Calculated properties

Within r²SCAN, Fe3PdAs4 (Pm) is found to have a plasma frequency of 2.26 eV, a rms Fermi velocity of 3.16 ×10⁵ m/s, a resistivity times mean free path of 33.9 ×10⁻¹⁶ Ω m², a lowest plasma frequency of 1.94 eV, a highest plasma frequency of 2.54 eV and a resistivity times mean free path along best axis of 29.1 ×10⁻¹⁶ Ω m².
La2Cu3Sn6 (Cmcm) was studied in r²SCAN, where its plasma frequency equals 2.89 eV, its rms Fermi velocity equals 5.16 ×10⁵ m/s, its resistivity times mean free path equals 33.1 ×10⁻¹⁶ Ω m², its lowest plasma frequency equals 2.13 eV, its highest plasma frequency equals 3.36 eV and its resistivity times mean free path along best axis equals 25.3 ×10⁻¹⁶ Ω m².
ScPtAg (Cmcm) was studied in r²SCAN, where its plasma frequency equals 4.43 eV, its rms Fermi velocity equals 5.19 ×10⁵ m/s, its resistivity times mean free path equals 15.0 ×10⁻¹⁶ Ω m², its lowest plasma frequency equals 2.83 eV, its highest plasma frequency equals 5.66 eV and its resistivity times mean free path along best axis equals 9.62 ×10⁻¹⁶ Ω m².
Within r²SCAN, Mg4CuAu2 (R-3m) is found to have a plasma frequency of 6.03 eV, a rms Fermi velocity of 9.55 ×10⁵ m/s, a resistivity times mean free path of 13.7 ×10⁻¹⁶ Ω m², a lowest plasma frequency of 4.96 eV, a highest plasma frequency of 6.50 eV and a resistivity times mean free path along best axis of 12.0 ×10⁻¹⁶ Ω m².
Within r²SCAN, Ta6Rh5Pd (Immm) is found to have a plasma frequency of 6.28 eV, a rms Fermi velocity of 5.80 ×10⁵ m/s, a resistivity times mean free path of 7.67 ×10⁻¹⁶ Ω m², a lowest plasma frequency of 6.12 eV, a highest plasma frequency of 6.56 eV and a resistivity times mean free path along best axis of 7.15 ×10⁻¹⁶ Ω m².
LaNi2Ge (Pmma) was studied in r²SCAN, where its plasma frequency equals 3.73 eV, its rms Fermi velocity equals 3.46 ×10⁵ m/s, its resistivity times mean free path equals 12.9 ×10⁻¹⁶ Ω m², its lowest plasma frequency equals 3.11 eV, its highest plasma frequency equals 4.18 eV and its resistivity times mean free path along best axis equals 10.4 ×10⁻¹⁶ Ω m².
LuIrGe (Pnma) was studied in r²SCAN, where its plasma frequency equals 2.47 eV, its rms Fermi velocity equals 3.88 ×10⁵ m/s, its resistivity times mean free path equals 33.7 ×10⁻¹⁶ Ω m², its lowest plasma frequency equals 1.93 eV, its highest plasma frequency equals 2.72 eV and its resistivity times mean free path along best axis equals 27.3 ×10⁻¹⁶ Ω m².
La4ZnGa3 (I4/mmm) was studied in r²SCAN, where its plasma frequency equals 2.90 eV, its rms Fermi velocity equals 3.24 ×10⁵ m/s, its resistivity times mean free path equals 23.4 ×10⁻¹⁶ Ω m², its lowest plasma frequency equals 2.78 eV, its highest plasma frequency equals 3.12 eV and its resistivity times mean free path along best axis equals 23.2 ×10⁻¹⁶ Ω m².
Nb3W2Mo3 (Immm) was studied in r²SCAN, where its plasma frequency equals 7.34 eV, its rms Fermi velocity equals 8.41 ×10⁵ m/s, its resistivity times mean free path equals 8.09 ×10⁻¹⁶ Ω m², its lowest plasma frequency equals 6.77 eV, its highest plasma frequency equals 7.66 eV and its resistivity times mean free path along best axis equals 7.53 ×10⁻¹⁶ Ω m².
Within r²SCAN, Ba3ZnIn2 (Cmmm) is found to have a plasma frequency of 3.82 eV, a rms Fermi velocity of 5.18 ×10⁵ m/s, a resistivity times mean free path of 19.3 ×10⁻¹⁶ Ω m², a lowest plasma frequency of 3.54 eV, a highest plasma frequency of 4.16 eV and a resistivity times mean free path along best axis of 16.2 ×10⁻¹⁶ Ω m².
ZrZnGe (I4/mmm) was studied in r²SCAN, where its plasma frequency equals 4.13 eV, its rms Fermi velocity equals 5.56 ×10⁵ m/s, its resistivity times mean free path equals 17.7 ×10⁻¹⁶ Ω m², its lowest plasma frequency equals 3.11 eV, its highest plasma frequency equals 4.56 eV and its resistivity times mean free path along best axis equals 15.0 ×10⁻¹⁶ Ω m².
Within r²SCAN, La4InGe3 (Pmm2) is found to have a plasma frequency of 2.49 eV, a rms Fermi velocity of 3.42 ×10⁵ m/s, a resistivity times mean free path of 28.8 ×10⁻¹⁶ Ω m², a lowest plasma frequency of 1.50 eV, a highest plasma frequency of 3.65 eV and a resistivity times mean free path along best axis of 13.9 ×10⁻¹⁶ Ω m².
CrPN3 (Amm2) was studied in r²SCAN, where its plasma frequency equals 1.06 eV, its rms Fermi velocity equals 1.59 ×10⁵ m/s, its resistivity times mean free path equals 78.8 ×10⁻¹⁶ Ω m², its lowest plasma frequency equals 0.79 eV, its highest plasma frequency equals 1.21 eV and its resistivity times mean free path along best axis equals 63.7 ×10⁻¹⁶ Ω m².
BaPdAu2 (R-3m) was studied in r²SCAN, where its plasma frequency equals 5.11 eV, its rms Fermi velocity equals 7.12 ×10⁵ m/s, its resistivity times mean free path equals 14.3 ×10⁻¹⁶ Ω m², its lowest plasma frequency equals 2.57 eV, its highest plasma frequency equals 5.99 eV and its resistivity times mean free path along best axis equals 10.8 ×10⁻¹⁶ Ω m².
Within r2SCAN+rVV10, Bi5S7 (C2/m) is found to have a plasma frequency of 2.59 eV, a rms Fermi velocity of 4.52 ×10⁵ m/s, a resistivity times mean free path of 36.5 ×10⁻¹⁶ Ω m², a lowest plasma frequency of 1.20 eV, a highest plasma frequency of 3.40 eV and a resistivity times mean free path along best axis of 24.6 ×10⁻¹⁶ Ω m².
Within r²SCAN, SrCa2PdPt8 (R-3m) is found to have a plasma frequency of 3.41 eV, a rms Fermi velocity of 3.81 ×10⁵ m/s, a resistivity times mean free path of 18.4 ×10⁻¹⁶ Ω m², a lowest plasma frequency of 2.27 eV, a highest plasma frequency of 3.85 eV and a resistivity times mean free path along best axis of 14.9 ×10⁻¹⁶ Ω m².
LaRu2CP (Cmcm) was studied in r²SCAN, where its plasma frequency equals 3.08 eV, its rms Fermi velocity equals 4.20 ×10⁵ m/s, its resistivity times mean free path equals 22.8 ×10⁻¹⁶ Ω m², its lowest plasma frequency equals 2.16 eV, its highest plasma frequency equals 3.91 eV and its resistivity times mean free path along best axis equals 14.4 ×10⁻¹⁶ Ω m².
Within r²SCAN, CaCoGe2 (Cmcm) is found to have a plasma frequency of 4.43 eV, a rms Fermi velocity of 4.99 ×10⁵ m/s, a resistivity times mean free path of 12.9 ×10⁻¹⁶ Ω m², a lowest plasma frequency of 3.47 eV, a highest plasma frequency of 5.28 eV and a resistivity times mean free path along best axis of 9.15 ×10⁻¹⁶ Ω m².
Within r²SCAN, ordered PtIn0.5Al0.5 (P6_3/mmc) is found to have a plasma frequency of 5.79 eV, a rms Fermi velocity of 9.27 ×10⁵ m/s, a resistivity times mean free path of 14.4 ×10⁻¹⁶ Ω m², a lowest plasma frequency of 4.88 eV, a highest plasma frequency of 6.20 eV and a resistivity times mean free path along best axis of 12.9 ×10⁻¹⁶ Ω m².
Within r²SCAN, MnFeB (Pnma) is found to have a plasma frequency of 3.90 eV, a rms Fermi velocity of 3.88 ×10⁵ m/s, a resistivity times mean free path of 13.1 ×10⁻¹⁶ Ω m², a lowest plasma frequency of 3.53 eV, a highest plasma frequency of 4.30 eV and a resistivity times mean free path along best axis of 10.4 ×10⁻¹⁶ Ω m².
Within r²SCAN, TiVAu (P4/nmm) is found to have a plasma frequency of 1.88 eV, a rms Fermi velocity of 1.40 ×10⁵ m/s, a resistivity times mean free path of 22.7 ×10⁻¹⁶ Ω m², a lowest plasma frequency of 1.84 eV, a highest plasma frequency of 1.96 eV and a resistivity times mean free path along best axis of 21.7 ×10⁻¹⁶ Ω m².
Within r²SCAN, Mg2Ag3Ga4 (C2/m) is found to have a plasma frequency of 6.57 eV, a rms Fermi velocity of 10.4 ×10⁵ m/s, a resistivity times mean free path of 12.6 ×10⁻¹⁶ Ω m², a lowest plasma frequency of 5.70 eV, a highest plasma frequency of 7.45 eV and a resistivity times mean free path along best axis of 10.4 ×10⁻¹⁶ Ω m².
Within r²SCAN, Pd3PtBi4 (Cm) is found to have a plasma frequency of 4.90 eV, a rms Fermi velocity of 6.92 ×10⁵ m/s, a resistivity times mean free path of 15.1 ×10⁻¹⁶ Ω m², a lowest plasma frequency of 4.46 eV, a highest plasma frequency of 5.22 eV and a resistivity times mean free path along best axis of 13.5 ×10⁻¹⁶ Ω m².
Within r²SCAN, Sc2ZrZn3 (P4/mmm) is found to have a plasma frequency of 3.38 eV, a rms Fermi velocity of 3.57 ×10⁵ m/s, a resistivity times mean free path of 16.6 ×10⁻¹⁶ Ω m², a lowest plasma frequency of 2.89 eV, a highest plasma frequency of 3.60 eV and a resistivity times mean free path along best axis of 14.9 ×10⁻¹⁶ Ω m².